Simulation summary

N3Ta2Ti in P-6m2, #187 / MACE-MPA-0 (machine-learned potential) / unit cell volume: 63.27 Å³ / number of formula units Z: 1
MoNb2Ru in C2/m, #12 / LDA / unit cell volume: 125.0 Å³ / number of formula units Z: 2 / volume per atom: 15.63 Å³
C2Cl2FNS in P212121 / rVV10 / unit cell volume (Z = 4): 539.1 Å³
LiO2V in P4/mmm, #123 / LAK (remark: not the ground state; doubtful) / unit cell volume: 35.20 Å³ / number of formula units Z: 1
Mg2Ru4SbSn in P4/mmm, #123 / r2SCAN / unit cell volume (Z = 1): 123.3 Å³ / volume per atom: 15.41 Å³
Li2Ni9Ga6Ge2 in R-3m / r2SCAN / unit cell volume (hexagonal axes): 750.7 Å³ / number of formula units Z: 3 / volume per atom: 13.17 Å³
NaLiSe2 in P63/mmc / r2SCAN / unit cell volume: 178.3 Å³ / number of formula units Z: 2
hcp magnesium metal in P63/mmc, #194 / PBEsol / unit cell volume: 44.83 Å³ / number of atoms in the cell: 2 / volume per atom: 22.41 Å³
CsKCo2F8 in P4/nmm / PBE+U / unit cell volume: 388.6 Å³ / number of atoms in the cell: 24 / volume per atom: 16.19 Å³
cinnabar-type mercuric selenide / r2SCAN+D4 / unit cell volume (Z = 3): 160.4 Å³ / volume per atom: 26.74 Å³
CsCl-type InLa / HSE03 / unit cell volume (2 atoms): 61.46 Å³
CoGaY4 in C2/c, #15 / r2SCAN / unit cell volume (24 atoms): 626.6 Å³ / volume per atom: 26.11 Å³
Rh2SiSn in P21/c, #14 / r2SCAN / unit cell volume: 257.0 Å³ / number of formula units Z: 4 / volume per atom: 16.06 Å³
Bi2O5Zr in P42, #77 / r2SCAN+rVV10 / unit cell volume: 969.0 Å³ / number of formula units Z: 8
KSrVO4 (potassium strontium vanadate) in P212121, #19 / r2SCAN / unit cell volume: 431.5 Å³ / number of atoms in the cell: 28
Ga4MnRu4Zr in P4/mmm, #123 / r2SCAN / unit cell volume (10 atoms): 145.1 Å³